First-principles data

BaFe7O9 [Pmm2] by PBE+U => unit-cell volume 206.0 Å³, number of formula units Z 1
Cu1 In1 N4 Si1 Sn2 [#14] by r2SCAN+rVV10 => unit-cell volume 537.8 Å³, number of formula units Z 4, volume per atom 14.94 Å³
Cd2 O4 Rh1 [#55] by r2SCAN => unit-cell volume (Z = 2) 168.4 Å³
corundum-type Ti2O3 [R-3c] by MACE-MPA-0 (machine-learned potential) => unit-cell volume (hexagonal axes, 30 atoms) 316.8 Å³
Al1 N4 Sc3 [#166] by PBEsol => unit-cell volume (hexagonal axes) 251.4 Å³, number of formula units Z 3, volume per atom 10.48 Å³
H2CdO2 [P-3m1] by r2SCAN+D4 => unit-cell volume (5 atoms) 48.91 Å³
Mo1 Nb2 Pd1 [#123] by PET-MAD-S 1.6 (machine-learned potential) => unit-cell volume 66.78 Å³, number of formula units Z 1
Fr2 O12 W3 Zr1 [#5] by r2SCAN+U => unit-cell volume 581.0 Å³, number of atoms in the cell 36